Compound	Space group	Case	Functional	Remark	Result
Tb2Ba3P4S16	#60	structure relaxed at the r²SCAN level	PBEsol-1/2	4f levels left out	calculated bandgap 3.0 eV
CdCaSrP2	#36	T = 300 K	r2SCAN+rVV10	-	size of cubic forces relative to harmonic forces in per cent for classical thermal motion 18; four-phonon share of heat-carrying phonon scattering in per cent 8; off-diagonal contribution to lattice thermal conductivity in percent 5